trigonal AgBaCuS$_2$ (space group P3m1) / r²SCAN / unit-cell volume (5 atoms) 111.9 Å³
zinc-blende GeSi / PBEsol / unit-cell volume 171.6 Å³ / number of formula units Z 4
triclinic Fe$_5$MgO$_{24}$V$_6$ (space group P-1) / r2SCAN+U / unit-cell volume (Z = 1) 428.4 Å³
orthorhombic TiW$_2$ (space group Cmme) / r²SCAN / unit-cell volume 194.4 Å³ / number of formula units Z 4 / volume per atom 16.20 Å³
Sr3CaS4 (space group Cmmm) / HSE06 / unit-cell volume 423.3 Å³ / number of formula units Z 2
orthorhombic Ca$_4$F$_7$ (space group Immm) / r2SCAN+rVV10 / unit-cell volume (44 atoms) 641.5 Å³ / volume per atom 14.58 Å³
Al2HfSe5 (space group P-3m1) / r2SCAN+rVV10 / unit-cell volume 200.2 Å³ / number of formula units Z 1
tetragonal AlIrO$_4$ (space group I4$_1$md) / MS-B86bl / unit-cell volume 238.6 Å³ / number of atoms in the cell 24